Simulation summary

Q: What does r²SCAN give for BaTiOF4 in Pbcm?
A: The upper limit of the phonon spectrum is 860 cm^-1, the highest zone-centre LO frequency is 860 cm^-1, the ⟨ωph⟩ is 285 cm^-1, the ΘD from the first moment of the phonon DOS is 546 K, the widest phononic band gap is 0 cm^-1 and the zero-point energy is 52.9 meV per atom.

Task: estimate the r2SCAN+rVV10 result for OsCsOBr4 in C2/m.
Answer: E_above_hull 53 meV per atom, crystal binding energy relative to isolated atoms 3.52 eV per atom and crystallographic density Dx 5.71 g/cc

Task: estimate the r2SCAN+U+rVV10 shifted to the HSE06 gap result for CoAsO4 in C2/m.
Answer: index of refraction for 589 nm light polarized perpendicular to the bc-plane 1.91, refractive index along the b axis at 589 nm 2.26 and real part of the refractive index for E ∥ c at 589 nm 2.30

Q: What does HSE give for a S-on-Zn antisite in ZnCdS2 in Pmc21?
A: The (2+/+) level relative to the valence band maximum is 0.37 eV, the (2+/+) level's depth below the conduction band minimum is 2.25 eV, the (+/0) level relative to the valence band maximum is 0.51 eV, the (+/0) level's depth below the conduction band minimum is 2.11 eV, the (0/2−) level relative to the valence band maximum is 1.75 eV and the (0/2−) level's depth below the conduction band minimum is 0.87 eV.